Computed values

crystal & symmetry & functional & result \\
\hline
NbV$_{3}$O$_{8}$ & Cm & r²SCAN+U & conventional cell volume (Z = 2) 292.3 Å³; volume per atom 12.18 Å³ \\
α-quartz silicon(IV) oxide & P3$_{2}$21 & MACE-MPA-0 (machine-learned potential) & unit-cell volume (9 atoms) 120.4 Å³ \\
AgAuRu2Se5 & Pca21 & r²SCAN+rVV10 & unit-cell volume (72 atoms) 1319 Å³ \\
BaBi3 & Pm-3m & PET-OMat-S (machine-learned potential) & unit-cell volume (4 atoms) 137.7 Å³ \\
ScPd$_{2}$Cu & I4/mmm & rev-vdW-DF2 & unit cell volume 121.6 Å³; number of atoms in the cell 8 \\
Cu$_{2}$ZnP$_{8}$ & P2$_{1}$/c & r2SCAN & unit cell volume 375.1 Å³; number of atoms in the cell 22 \\
Sc$_{3}$Pd$_{2}$Al$_{3}$Si & P$\bar{6}$2m & HSE06 & unit-cell volume 158.4 Å³; number of formula units Z 1 \\
RbMgSeBr & Pca21 & r2SCAN & cell volume 1117 Å³; number of atoms in the cell 32 \\